Within r2SCAN+U, Sr2FeAsO6 [Fm-3m] (T = 600 K) is found to have a frequency at 50% cumulative lattice thermal conductivity for 100 nm grains of 123 cm⁻¹ and a frequency at 90% cumulative lattice thermal conductivity for 100 nm grains of 325 cm⁻¹.
CoSb(PO4)2 [P-1] was studied in HSE06 hybrid DFT, where its calculated VBM–CBM gap equals 3.0 eV.
the crystalline NbYC2–amorphous ZrO2 interface, interfacial oxygen 2 nm⁻² was studied in r2SCAN with HSE06 band edges (remark: a learned potential made the glass; doubtful), where its hole barrier height equals 4.409 eV.
Within MACE-MPA-0 (machine-learned potential), NaICl2 [C2/c] ((001) plane strained biaxially by -1%) is found to have a wavenumber of the lowest-lying optical phonon at the Brillouin zone centre (negative if imaginary) of 34.13 cm⁻¹.
Zr3SbN [Cmcm] was studied in r2SCAN meta-GGA, where its real permittivity ε′ at 633 nm equals -2.7 and its imaginary part of the dielectric constant at a wavelength of 633 nm equals 20.
the calcium nickel oxide CaNiO3 [P63mc] was studied in r2SCAN meta-GGA, where its ordinary refractive index equals 2.194 and its n (E ∥ c) equals 2.868.
Within Boltzmann equation in PET-MAD, on a structure that the potential relaxed and DFT didn't, GaGe2SbTe6 [R3] (temperature: 300) is found to have a κC/(κP + κC) at 300 K (phonon BTE, ML potential) of 14.00 %, a fraction of the scattering of heat-carrying phonons arising from four-phonon (4ph) processes at 300 K in a Boltzmann transport calculation with a machine learning interatomic potential (MLIP) of 7.0 %, a mean free path above which phonons carry half of the heat at 300 K (Boltzmann transport, machine-learned potential) of 36.7 nm, a lattice contribution to the a-axis thermal conductivity at 300 K (MLFF + BTE) of 1.23 W/(m K), a lattice thermal conductivity along the b axis at 300 K from the Boltzmann transport equation with a machine-learning potential of 1.23 W/(m K) and a κL along c at 300 K (MLIP-BTE) of 0.64 W/(m K).
Within HSE06 hybrid DFT, a substitutional In impurity at the Si site (In_Si) in melt-quenched amorphous silicon-nitrogen (42.9 at.% Si and 57.1 at.% N) (remark: this method failed its lab check in oxides; a learned potential made the glass; the carrier often lies away from the defect) is found to have a CTL standard deviation across sites, (0/-1), relative to E_VBM of 0.34 eV, a CTL standard deviation across sites, (-1/-2), relative to E_VBM of 0.24 eV, a CTL standard deviation across sites, (-2/-3), relative to E_VBM of 0.43 eV and a CTL standard deviation across sites, (-1/-3), relative to E_VBM of 0.21 eV.
Within r2SCAN meta-GGA, the yttrium scandium gold oxide Y2ScAuO [P4/mmm] is found to have a μ_0M_s of 0.034 T and an electron spin polarisation at εF of -16 %.
NbC2H6SeCl5 [Cmc21] was studied in r2SCAN+rVV10, where its ΔE_hull equals 20 meV atom⁻¹, its atomisation energy per atom equals 3.77 eV atom⁻¹ and its D_calc equals 2.48 g/cm³.
Within r2SCAN+U, the manganese iron fluoride MnFeF6 [P21/c] is found to have a bulk modulus B0 of 25 GPa.
Within r2SCAN shifted to the HSE06 gap, the potassium cerium plutonium oxide K2CePuO6 [Fm-3m] is found to have a direct optical absorption coefficient α at λ = 589 nm of 0.00 per μm.
Sc2MnIr3 [P63/mmc] was studied in r2SCAN meta-GGA, where its PDOS(EF) of scandium 3d orbitals per eV per atom of Sc equals 0.54, its PDOS(EF) of manganese 3d orbitals per eV per atom of Mn equals 0.52 and its PDOS(EF) of iridium 5d orbitals per eV per atom of Ir equals 0.55.
Within r2SCAN + spin-orbit coupling, Sr2MnAsO6 [I4/m] is found to have a MCA constant of 0.87 MJ/m³, a magnetocrystalline energy of 0.62 meV per magnetic atom, a magnetic anisotropy field HK of 5.4 T, a magnetic hardness parameter of 2.57, a theoretical limit of the magnetic energy product (BH)_max of 33 kJ/m³ and a μ₀M_spin of 0.41 T.
Within r2SCAN+rVV10 with HSE06 band edges, I-42d AgInSe2(110) on R-3m RbNdS2(10-14), fit 2 (remark: 4f levels left out) is found to have a valence band step from RbNdS2 to AgInSe2 of 0.807 eV and a conduction band step from RbNdS2 to AgInSe2 of -1.39 eV.
Within r2SCAN meta-GGA, Pt5AuZn4 intermetallic [P4/mmm] is found to have an average interband ε₂ between 800 and 2500 nm of 21.